DFT results

YRu2Si2 (space group Fmmm) by PET-OMAD-S (machine-learned potential) -> cell volume V 324.5 Å³, number of atoms in the cell 20
HgPbBaO2Br2 (space group Cm, No. 8) by MACE-MPA-0+D3(BJ) (machine-learned potential) -> cell volume V (Z = 2) 353.3 Å³
rhodium (Rh) (space group Fm-3m, No. 225) by GGA-PBEsol -> cell volume V 54.01 Å³, number of atoms in the cell 4, volume per atom 13.50 Å³
PdNi2Nb3Ti6 (space group Cmmm, No. 65) by GGA-PBEsol (remark: doubtful: it relaxed to a cell whose proportions differ from the given one's by over 8%) -> cell volume V (Z = 2) 366.7 Å³
nickel titanate (NiTiO3) (space group P1, No. 1) by r2SCAN+U -> cell volume V (Z = 3) 154.3 Å³
CrW4Ti2Ta (space group C2/m, No. 12) by GGA-PBEsol -> cell volume V (Z = 2) 245.3 Å³, volume per atom 15.33 Å³
Zn3Pb2S4Se (space group Imm2, No. 44) by PET-OMat-S (machine-learned potential) -> cell volume V 522.8 Å³, number of formula units Z 2
NiCuAg2Hf8 (space group I4/mmm, No. 139) by r²SCAN -> cell volume V 462.4 Å³, number of atoms in the cell 24, volume per atom 19.27 Å³
Ga2In3Co2Hf4 (space group P2/m, No. 10) by r²SCAN -> cell volume V (Z = 1) 205.0 Å³
Co7Fe (space group P4/mmm, No. 123) by SevenNet-0 (machine-learned potential) -> cell volume V 87.31 Å³, number of atoms in the cell 8, volume per atom 10.91 Å³
Rh2Ni4FeMn (space group P4mm, No. 99) by r²SCAN -> cell volume V 95.84 Å³, number of formula units Z 1
NbW2TiSi4 (space group Pmm2, No. 25) by GGA-PBEsol -> cell volume V 117.7 Å³, number of formula units Z 1
Ga2O5SF2 (space group Cc, No. 9) by r²SCAN -> cell volume V (40 atoms) 454.0 Å³, volume per atom 11.35 Å³
GaIrNb (space group P-6m2, No. 187) by r²SCAN -> cell volume V (3 atoms) 46.26 Å³, volume per atom 15.42 Å³
K6O2Se (space group P-31m, No. 162) by GGA-PBEsol -> cell volume V (Z = 1) 281.9 Å³
niobium monoxide (NbO) (space group P4/nmm, No. 129) by r²SCAN -> cell volume V 46.51 Å³, number of atoms in the cell 4, volume per atom 11.63 Å³
RbK5Br6 (space group C2/m) by GGA-PBEsol -> cell volume V 858.1 Å³, number of formula units Z 2
Mn4TiSc (space group P4/mmm, No. 123) by GGA-PBEsol -> cell volume V 76.97 Å³, number of formula units Z 1
NbIr (space group P4/mmm) by GGA-PBEsol -> cell volume V (Z = 1) 31.11 Å³, volume per atom 15.56 Å³
Ti2IrNiSi2 (space group Pmn21) by GGA-PBEsol -> cell volume V 163.5 Å³, number of formula units Z 2
A15 PtCr3 (space group Pm-3n, No. 223) by GGA-PBEsol -> cell volume V 98.15 Å³, number of atoms in the cell 8, volume per atom 12.27 Å³
MoAlB MAB phase (space group Cmcm) by GGA-PBEsol -> cell volume V (12 atoms) 137.8 Å³
Ba3Mg2Ta3Sb10 (space group Amm2) by GGA-PBE -> cell volume V (Z = 2) 983.7 Å³
gold monosulfide (AuS) (space group C2/m, No. 12) by r2SCAN+rVV10 -> cell volume V (8 atoms) 172.5 Å³
YAcSr2O4I2 (space group Amm2, No. 38) by GGA-PBEsol -> cell volume V (20 atoms) 470.7 Å³
Tl2SbF5 (space group Cmcm, No. 63) by r2SCAN+rVV10 -> cell volume V (Z = 4) 572.2 Å³
TiSi2O6 (space group C222, No. 21) by PET-OMat-S (machine-learned potential) -> cell volume V (18 atoms) 288.2 Å³, volume per atom 16.01 Å³
InMnNb2 (space group P4/mmm, No. 123) by r²SCAN -> cell volume V 72.08 Å³, number of atoms in the cell 4
CrTaSi2 (space group Pbam, No. 55) by r²SCAN -> cell volume V 653.3 Å³, number of atoms in the cell 48
Fe5Te4 (space group C2/m, No. 12) by r²SCAN -> cell volume V (Z = 2) 363.4 Å³
InScSe2 (space group P63/mmc, No. 194) by r2SCAN+rVV10 -> cell volume V (8 atoms) 199.1 Å³
Zr3Ti2Zn (space group P4/mmm) by HSE -> cell volume V (6 atoms) 119.4 Å³